r2SCAN predicts that Ti₈V₂Ir (space group C2/m, No. 12) has a density of states at the Fermi level with spin-orbit coupling of 0.78 per eV per atom and a cohesive energy with SOC of 5.03 eV per atom.
r2SCAN gives Ta₄WS₈ (space group P6₃/mmc, No. 194) a density of states at the Fermi level with spin-orbit coupling of 0.10 per eV per atom and a cohesive energy with SOC of 5.82 eV per atom.
r2SCAN predicts that IrZnGa4 (space group I4/mcm) has a density of states at the Fermi level with spin-orbit coupling of 0.39 per eV per atom.
r2SCAN predicts that WFe₂Pt (space group P4/mmm, No. 123) has a density of states at the Fermi level with spin-orbit coupling of 0.61 per eV per atom and a cohesive energy with SOC of 5.48 eV per atom.